When HgAs$_2$O$_6$ (P$\bar{3}$1m, trigonal) is calculated with DFT-HSE06, the theoretical E$_g$ (direct) is 3.44 eV.
When PtCs$_2$Br$_2$Cl$_4$ (I4/mmm, tetragonal) is calculated with DFT-HSE06, the theoretical E$_g$ (direct) is 2.74 eV, the theoretical E$_g$ (with SOC) is 2.53 eV and the theoretical lowest direct energy gap with spin–orbit effects is 2.54 eV.
We ran DFT-r2SCAN on rubidium gold oxide (Rb$_4$Au$_2$O) (I4/mmm, tetragonal) and found that its elastic constant C$_{11}$ is 31.2 GPa, its elastic constant C$_{12}$ is 4.0 GPa, its elastic constant C$_{13}$ is 7.1 GPa, its elastic constant C$_{33}$ is 27.4 GPa, its elastic constant C$_{44}$ is 3.2 GPa and its elastic constant C$_{66}$ is 5.3 GPa.
When indium scandium aluminum nitride (InSc$_2$Al$_2$N$_5$) (Imm2, orthorhombic) is calculated with DFT-r2SCAN, the conduction-band effective mass is 0.78 m₀.
When the V-Cu compound VCu$_3$ (P6$_3$/mmc, hexagonal) is calculated with OFR2 (remark: not the ground state; doubtful: it includes the strain energy of another functional's geometry), the ΔE$_f$ is 0.2 eV atom⁻¹.
We ran r2SCAN shifted to the HSE06 gap on zinc scandium aluminum oxide (Zn$_3$ScAlO$_6$) (R3m, rhombohedral) and found that its index of refraction at 589 nm for light polarized perpendicular to the c-axis is 1.91 and its refractive index for 589 nm light polarised parallel to the c-axis is 1.89.
When Rb$_2$HgO$_2$(001) [I4/mmm] on germanium(100) [Fd$\bar{3}$m] is calculated with r2SCAN+rVV10, the W$_{sep}$ is 0.94 J m-2, the closest atomic contact across the interface is 1.71 Å and the interface dipole potential step ΔV is -1.76 eV.
When the Pd-Au-Ga compound PdAuGa (P$\bar{6}$2m, hexagonal) is calculated with DFT-r2SCAN, the elastic constant C$_{11}$ is 210 GPa, the elastic constant C$_{12}$ is 122 GPa, the elastic constant C$_{13}$ is 138 GPa, the elastic constant C$_{33}$ is 145 GPa and the elastic constant C$_{44}$ is 67.8 GPa.
When the La-Pt-Ag-Al compound La$_2$Pt$_3$AgAl$_4$ (P$\bar{4}$m2, tetragonal) is calculated with DFT-r2SCAN, the hyperbolic spectral bandwidth Δ(ħω) is 0.00 eV and the average imaginary part of the interband relative permittivity (800–2500 nm) is 39.
When double perovskite NbDyBa$_2$O$_6$ is calculated with DFT-r2SCAN, the shortest Nb–O bond length is 2.00 Å, the shortest Dy–O bond length is 2.24 Å and the shortest Ba–O bond length is 2.99 Å.
We ran r2SCAN+rVV10 on chromium aluminum carbide (0001) [P6$_3$/mmc] on indium monoselenide (0001) [R3m] (remark: this method failed a lab check: work of separation) and found that its W$_{sep}$ is 1.77 J m-2.
We ran r2SCAN+rVV10 on calcium indium tin chloride (CaIn$_2$SnCl$_6$) (R3, rhombohedral) and found that its electron occupation of the 3p subshell per chlorine atom is 5.5 and its VBM-referenced center of mass of the occupied Cl 3p partial DOS is -2.66 eV.